Computed values

Within HSE06, K₃Sc₃Te₅Se [Cm, #8] is found to have a volume of the conventional unit cell (24 atoms) of 755.6 Å³ and a volume per atom of 31.48 Å³. the W-Mo-Fe compound W₇Mo₂₄Fe [Fm3̄m, #225] was studied in r2SCAN, where its volume of the conventional unit cell equals 1999 Å³ and its number of formula units Z equals 4. TiO2 [Pnma] was studied in r2SCAN, where its unit-cell volume (24 atoms) equals 274.6 Å³. Ba₄SbBr₅ [C2/m, #12] was studied in PET-OMAD-S (machine-learned potential), where its volume of the conventional unit cell equals 781.3 Å³ and its number of formula units Z equals 2. TaW₂CN₂ [P6̄m2, #187] was studied in rVV10, where its volume of the unit cell (6 atoms) equals 65.27 Å³. Within SevenNet-l3i5 (machine-learned potential), the Zn-Ni-Cu-Ga compound Zn₄NiCuGa₂ [P4/mmm, #123] is found to have a conventional cell volume of 114.2 Å³ and a number of atoms in the cell of 8. the platinum gallium antimonide Pt₉Ga₂Sb [P4/mmm, #123] was studied in r2SCAN, where its cell volume equals 185.8 Å³ and its number of atoms in the cell equals 12. Ge₂ZrTiO₆ [Pmm2, #25] was studied in SevenNet-l3i5 (machine-learned potential), where its cell volume V (10 atoms) equals 143.0 Å³. the calcium yttrium palladium germanide CaYPd₅Ge₂ [P4/mmm, #123] was studied in r2SCAN, where its unit cell volume (9 atoms) equals 159.9 Å³. Within MACE-MPA-0 (machine-learned potential), CoO [P42/mmc] is found to have a volume of the unit cell of 46.11 Å³, a number of atoms in the cell of 4 and a volume per atom of 11.53 Å³. Within PET-MAD-S 1.6 (machine-learned potential), the calcium palladium zinc germanide CaPdZnGe [R3m, #160] is found to have a unit cell volume (hexagonal axes) of 247.1 Å³ and a number of formula units Z of 3. WTiC2 [R-3m] was studied in LAK, where its unit cell volume (hexagonal axes, 12 atoms) equals 124.4 Å³. the Ba-Ti-Bi compound Ba₄TiBi₄ [C2/c, #15] was studied in r2SCAN+rVV10, where its conventional cell volume (36 atoms) equals 1505 Å³. rock-salt CdTe [Fm3̄m, #225] was studied in SevenNet-l3i5 (machine-learned potential), where its unit cell volume (8 atoms) equals 230.8 Å³. LaCuOS [P4/nmm] was studied in MACE-MPA-0+D3(BJ) (machine-learned potential), where its unit cell volume equals 130.3 Å³ and its number of formula units Z equals 2. Sc2InGaN4 [Pmm2] was studied in PET-OMat-S+D3(BJ) (machine-learned potential), where its conventional cell volume equals 89.85 Å³ and its number of atoms in the cell equals 8.